Calculated properties

We ran OFR2 on YAlB [Cmcm] and found that its conventional cell volume is 208.6 Å³ and its number of atoms in the cell is 12. We ran PBEsol on orthorhombic ordered Sn0.25Ge0.25Si0.5O2 [Immm] and found that its unit cell volume (24 atoms) is 223.0 Å³.